{"compound": "MgMnV(PO4)2F2", "space_group": "P-1", "method": "r2SCAN+U", "magnetization M [Bohr magnetons per atom]": 0.00}
{"compound": "Gd3OsAl3Ge2", "space_group": "P-62m", "method": "DFT-r2SCAN", "magnetization M [Bohr magnetons per atom]": 2.38}
{"compound": "tetragonal V4Ru5Ga", "space_group": "P4/mmm, #123", "method": "DFT-r2SCAN", "magnetization M [Bohr magnetons per atom]": 0.24}
{"compound": "tetragonal WGa", "space_group": "P4/nmm, #129", "method": "DFT-r2SCAN", "magnetization M [Bohr magnetons per atom]": 0.00}
{"compound": "monoclinic FeHgO", "space_group": "C2/m, #12", "system": "alternating spin-up and spin-down (010) planes", "method": "vdW-DF-C09", "magnetization M [Bohr magnetons per atom]": 0.00}
{"compound": "SrLa2Mn2O7", "space_group": "I4/mmm", "method": "r2SCAN+U", "magnetization M [Bohr magnetons per atom]": 0.67}
{"compound": "cubic FeNi2Ge", "space_group": "Fm-3m, #225", "method": "PBEsol+SOC", "magnetization M [Bohr magnetons per atom]": 0.78}
{"compound": "cubic VPt2Al", "space_group": "Fm-3m, #225", "method": "rSCAN", "magnetization M [Bohr magnetons per atom]": 0.63}
{"compound": "tetragonal Y2MnPt3Ga4", "space_group": "P-4m2, #115", "method": "DFT-r2SCAN", "magnetization M [Bohr magnetons per atom]": 0.00}
{"compound": "trigonal Cs3Ag2MnCl8", "space_group": "P-3m1, #164", "method": "r2SCAN+U+rVV10", "magnetization M [Bohr magnetons per atom]": 0.29}
{"compound": "monoclinic TiVS3Se", "space_group": "Pm, #6", "method": "PBEsol+SOC", "magnetization M [Bohr magnetons per atom]": 0.16}
{"compound": "tetragonal Co3MnSe4", "space_group": "P-4m2, #115", "method": "r2SCAN+rVV10", "magnetization M [Bohr magnetons per atom]": 0.00}
{"compound": "cubic BaMg(TeO3)2", "space_group": "Pa-3, #205", "method": "DFT-r2SCAN", "magnetization M [Bohr magnetons per atom]": 0.00}
{"compound": "cubic TaFe4Au", "space_group": "F-43m, #216", "method": "DFT-r2SCAN", "magnetization M [Bohr magnetons per atom]": 1.50}
{"compound": "NpAsSe", "space_group": "P21/m", "method": "DFT-r2SCAN", "magnetization M [Bohr magnetons per atom]": 0.00}
{"compound": "RuO2(NO2)(NO3)", "space_group": "P-1", "method": "r2SCAN+rVV10", "magnetization M [Bohr magnetons per atom]": 0.00}